tetragonal Mn2RuGaN (P4/mmm, no. 123) by hybrid DFT (HSE06) -> highest spin moment of any atom 3.792 μB
triclinic Na7Sr8Mn8PdH48 (P1, no. 1) by DFT (r2SCAN) -> mean atomic volume 11.3 Å³/atom
Tl2InTaS5 (I4/m) by DFT (r2SCAN) -> total magnetic moment per atom 0.00 μB per atom
rhombohedral Hg3Al2Se6 (R3, no. 146) by r2SCAN+rVV10 -> shortest Al–Se distance 2.37 Å, shortest Hg–Se distance 2.57 Å
anglesite (PbSO4) (Pnma) by hybrid DFT (HSE06) -> mean atomic volume 13.8 Å³/atom
trigonal Rb3TlV2O8 (P-3m1, no. 164) by DFT (r2SCAN) -> mean Bader charge on rubidium atoms 0.87 e, mean Bader charge on thallium atoms 1.78 e, mean Bader charge on vanadium atoms 2.23 e, mean Bader charge on oxygen atoms -1.11 e
orthorhombic Ga3Cl7 (Pna21, no. 33) by r2SCAN+rVV10 -> B/G 2.10, longitudinal acoustic velocity 2.59 km s⁻¹, transverse sound velocity 1.40 km s⁻¹, average sound speed v_avg 1.56 km s⁻¹, Debye temperature 156 K, amorphous limit of the lattice thermal conductivity 0.34 W/m·K
Cs2NaBi (P63/mmc) by DFT (r2SCAN) -> r2SCAN E_g w/o SOC 0.54 eV